DFT results

Al4W2Mo3 in P-3m1 by r2SCAN meta-GGA -> unit-cell volume 137.3 Å³, number of atoms in the cell 9, volume per atom 15.26 Å³
AlScF6 in R-3 by r2SCAN meta-GGA -> unit-cell volume (hexagonal axes) 312.2 Å³, number of formula units Z 3
Ca2NaRb3F9 in P-3m1 by r2SCAN meta-GGA -> unit-cell volume (15 atoms) 262.5 Å³
HfRhP in Pnma by r2SCAN meta-GGA -> unit-cell volume 179.3 Å³, number of atoms in the cell 12